compound  symmetry  method  CIELAB lightness L*  colour parameter a*  CIELAB b* (+ yellow, − blue)  CIELAB chroma
MoFe4Pt  #216  r²SCAN  81  0.00  0.00  0.00
Pd5Sb2Se2  #12  r²SCAN  83  0.00  5  5
La2Rh3GaGe4  #115  r²SCAN  74  3  3  4
Pt3Ge  #12  r²SCAN  81  0.00  1  1
Ta2NbGa  #123  r²SCAN  81  1  2  3
Sc3Ir4P4  #71  r²SCAN  72  -2  -4  4
BaPd2AuP  P4/nmm  r²SCAN  75  -1  7  8
Hf2ZrPt9  #123  r²SCAN  79  6  -3  6
Cu4Zn2Ge  Cmmm  r²SCAN  87  2  6  7
ZrAt2Br  Cmcm  r2SCAN+rVV10  52  0.00  -13  13
Ta4AuZnC2  #187  r²SCAN  76  -1  6  6
Ni3Zn2Ga  P-3m1  r²SCAN  77  -2  16  16